{"formula": "NdZn₃ intermetallic", "sg": "Pnma, orthorhombic", "xc": "r²SCAN", "highest phonon energy ħω_max [meV]": 25}
{"formula": "ordered ZnSe₀.₂₅S₀.₇₅", "sg": "P-43m, cubic", "case": "free carriers (electrons)", "xc": "PBEsol on HSE06 bands", "highest phonon energy ħω_max [meV]": 41}
{"formula": "A15 Mo₃Os", "xc": "r²SCAN", "highest phonon energy ħω_max [meV]": 35}
{"formula": "Y₂RuPd intermetallic", "sg": "P4/mmm, tetragonal", "xc": "r²SCAN", "highest phonon energy ħω_max [meV]": 27}
{"formula": "tetragonal barium peroxide", "case": "free carriers (electrons)", "xc": "PBEsol on HSE06 bands", "highest phonon energy ħω_max [meV]": 110}
{"formula": "BiNiSe (bismuth nickel selenide)", "sg": "P2₁3, cubic", "xc": "PBEsol + SOC", "highest phonon energy ħω_max [meV]": 26}
{"formula": "LuAgSn intermetallic", "sg": "P-62m, hexagonal", "xc": "PBEsol + SOC", "highest phonon energy ħω_max [meV]": 24}
{"formula": "half-Heusler MgPtSb", "sg": "F-43m, cubic", "xc": "PBEsol + SOC", "highest phonon energy ħω_max [meV]": 32}
{"formula": "TaW₃ intermetallic", "sg": "P4/mmm, tetragonal", "xc": "PBEsol + SOC", "highest phonon energy ħω_max [meV]": 27}
{"formula": "SrRh₂Ge₂ (strontium rhodium germanide)", "sg": "I4/mmm, tetragonal", "xc": "r²SCAN", "highest phonon energy ħω_max [meV]": 32}
{"formula": "Mo₂RhPt intermetallic", "sg": "Pmm2, orthorhombic", "xc": "PBEsol + SOC", "highest phonon energy ħω_max [meV]": 33}
{"formula": "La₃SnTe₂ (lanthanum tin telluride)", "sg": "Immm, orthorhombic", "xc": "r²SCAN", "highest phonon energy ħω_max [meV]": 18}
{"formula": "half-Heusler MgNiSb", "xc": "PBEsol + SOC", "highest phonon energy ħω_max [meV]": 34}
{"formula": "NdNiC2", "sg": "Amm2", "xc": "r²SCAN", "highest phonon energy ħω_max [meV]": 170}
{"formula": "antiperovskite SrPt₃P", "xc": "r²SCAN", "highest phonon energy ħω_max [meV]": 54}
{"formula": "Hf₅MnZn₄ intermetallic", "sg": "P4/mmm, tetragonal", "xc": "r²SCAN", "highest phonon energy ħω_max [meV]": 32}